Calculations on LaCuI₄ (P4/nbm) with r2SCAN+D4 yield a magnetic moment of 0.00 μB/formula unit.
With r2SCAN+U, we obtain for Cs₃Mo₂Br₉ (R3m) a magnetic moment of 0.00 μB/formula unit.
Calculations on Li₃Cr₂SbO₆ (C2/m) with r2SCAN meta-GGA yield a magnetic moment of 0.00 μB/formula unit.
With PBE+U, we obtain for Pb3VO4F (I4/mcm) a magnetic moment of 0.00 μB/formula unit.
Calculations on SrMgMnPt2 (I-4m2) with r2SCAN+rVV10 (remark: not the ground state) yield a magnetic moment of 4.50 μB/formula unit.
With GGA-PBEsol, we obtain for iron(II) sulfide (P6₃/mmc) a magnetic moment of 0.16 μB/formula unit.
Calculations on RuCoGeSi (P2₁) with GGA-PBEsol (remark: another spin order may be lower) yield a magnetic moment of 0.87 μB/formula unit.
With r2SCAN+rVV10, we obtain for RbTl4F5 (I4/m) a magnetic moment of 0.00 μB/formula unit.
With GGA-PBE, we obtain for Na₂LaSbO (P4/mmm) a magnetic moment of 0.00 μB/formula unit.
Calculations on Mn₃Cr₂O₈ (R3̄m) with r2SCAN meta-GGA yield a magnetic moment of 17.00 μB/formula unit.
With r2SCAN+rVV10, we obtain for BaMg₄Si₂ (P4₂/mnm) a magnetic moment of 0.00 μB/formula unit.
Calculations on L12 Fe3Ni (Pm-3m) with DFT-LDA yield a magnetic moment of 5.28 μB/formula unit.
With r2SCAN meta-GGA, we obtain for InRuO₄ (P2₁/c) a magnetic moment of 0.00 μB/formula unit.
With r2SCAN+rVV10, we obtain for PbGeAsO6 (P312) a magnetic moment of 0.00 μB/formula unit.
With r2SCAN meta-GGA, we obtain for Zr₃Te₃S₂ (R3̄m) a magnetic moment of 0.00 μB/formula unit.
Calculations on MgV₂O₄ (I4₁/amd) with GGA-PBEsol yield a magnetic moment of 0.00 μB/formula unit.